compound & symmetry & functional & computed optical absorption onset relative to E$_g$ [eV] & absorption threshold for vertical transitions at α = 10 μm⁻¹ [eV] & direct optical absorption coefficient α at λ = 589 nm [per μm] & maximum theoretical PV efficiency for a 0.5-micrometer-thick absorber (direct absorption only) [%] \\
\hline
LuAgSe$_2$ & P$\bar{3}$m1 & r2SCAN shifted to the HSE06 gap & 0.57 & 2.82 & 0.00 & 7.7 \\